Computed values

We ran PBEsol on orthorhombic AgPtCuAl (space group Pmmm) (remark: doubtful: the cell and its end members may not have kept one structure) and found that its energy relative to the composition-weighted average of Pt2CuAl and Ag2CuAl in their P4/mmm forms is 12.43 meV/atom.